Simulation summary

KCuAl2Se4 (space group I-4) by HSE06 hybrid DFT -> unit-cell volume (Z = 2) 411.2 Å³
Cu2FeSiS4 (space group I-42m) by SevenNet-l3i5 (machine-learned potential) (remark: not the ground state) -> unit-cell volume (16 atoms) 287.9 Å³
Nb2Co3Zn2 (space group R-3m) by r2SCAN meta-GGA -> unit-cell volume (hexagonal axes) 293.6 Å³, number of formula units Z 3, volume per atom 13.98 Å³
Mg4CuO5 (space group I4/mmm) by DFT (PBEsol) -> unit-cell volume (Z = 2) 185.8 Å³
AgSnSb (space group P3m1) by DFT (PBEsol) -> unit-cell volume (Z = 1) 73.44 Å³
Ga3PSb2 (space group Imm2) by PET-OMat-S (machine-learned potential) -> unit-cell volume (Z = 2) 319.8 Å³
Ti7Si(CO3)16 (space group P-1) by r2SCANh -> unit-cell volume (Z = 1) 805.7 Å³, volume per atom 11.19 Å³
Rb2CsTcO4 (space group I-4) by HSE06 hybrid DFT -> unit-cell volume 368.3 Å³, number of formula units Z 2
VWPt2 (space group Pmm2) by r2SCAN meta-GGA -> unit-cell volume 58.64 Å³, number of atoms in the cell 4
Th2(CN2)N2 (space group P-3m1) by r2SCAN meta-GGA -> unit-cell volume 114.8 Å³, number of formula units Z 1, volume per atom 16.40 Å³
W2S3Te (space group P2/m) by BEEF-vdW -> unit-cell volume 256.0 Å³, number of formula units Z 2, volume per atom 21.33 Å³
NaFe2As2 (space group Pm) by r2SCAN meta-GGA -> unit-cell volume (Z = 1) 99.40 Å³
Pb2Ni(PO4)2 (space group P21/c) by r2SCAN+U -> unit-cell volume 694.2 Å³, number of atoms in the cell 52
TiCu2Ni3 (space group Imm2) by DFT (PBEsol) -> unit-cell volume (12 atoms) 140.2 Å³
Li2AuTe2 (space group P-3m1) by r2SCAN+rVV10 -> unit-cell volume (5 atoms) 115.8 Å³
KSnAs (space group P63mc) by DFT (PBE) -> unit-cell volume 196.1 Å³, number of formula units Z 2
SeAt (space group P-1) by DFT-LDA (remark: doubtful: it relaxed to a cell whose proportions differ from the given one's by over 8%) -> unit-cell volume (4 atoms) 157.8 Å³, volume per atom 39.45 Å³
tetragonal MoGe2 by rMS-RPBEl -> unit-cell volume (Z = 2) 90.25 Å³, volume per atom 15.04 Å³
TiVF8 (space group P4/mmm) by r2SCAN+U -> unit-cell volume (Z = 1) 123.2 Å³, volume per atom 12.32 Å³
Ni2Se3 (space group Cmcm) by rev-vdW-DF2 -> unit-cell volume 404.1 Å³, number of formula units Z 4
MgCuGa2 (space group P4/mmm) by r2SCAN meta-GGA -> unit-cell volume (Z = 1) 62.60 Å³
FeCoPd2B4 (space group Pm) by DFT-LDA -> unit-cell volume 69.32 Å³, number of formula units Z 1
MnZrO3 (space group P6_3cm) by r2SCAN+U -> unit-cell volume (30 atoms) 366.6 Å³, volume per atom 12.22 Å³
Fe5Si3 (space group P6_3/mcm) by r2SCAN meta-GGA -> unit-cell volume (16 atoms) 182.7 Å³, volume per atom 11.42 Å³